First-principles data

Al8Cu4Tm in I4/mmm | r2SCAN | mean Bader charge (Tm) 1.40 e | mean Bader charge (Cu) -1.53 e | mean Bader charge (Al) 0.59 e
As2CuLa2MnO2 in P-4m2, temp. 600 K | r2SCAN | cubic forces at classical thermal displacements percent of harmonic 25 | four phonon percent of heat carrying phonons scattering 16 | tunnelling percent of conductivity 4
BaFe2O4 in P6322 | r2SCAN+U (remark: has imaginary modes; without LO-TO splitting) | top optical phonon 844 cm⁻¹
CrSi12As6 in R-3 | HSE06 | theoretical band gap 0.00 eV
Al2MoO9Sr3 in P-3m1 | PBEsol | volume 11.2 Å³ per atom
Ca2LaO6Ta in C2/m | PBEsol | lowest optical phonon at the zone centre (negative if imaginary) -41.25 cm⁻¹ | mean electronic relative permittivity 4.518 | long-wavelength refractive index (mean over directions) 2.126
Sr3TeO6 in P21/c | r2SCAN | net moment 0.00 μB per atom
CuS7SnTb3 in P6_3, N substitutional on S (N_S), 2b site (1/3, 2/3, 0.81) | HSE06 (remark: further charges may be stable; 4f levels left out) | transition level above valence band (0/-1) 0.74 eV | transition level below conduction band (0/-1) 1.83 eV